Calculations on V$_2$TiO$_5$ [Cmcm] with HISS (remark: other calculations of this phase find no net moment) yield a magnetic moment of 4.0 μB/formula unit.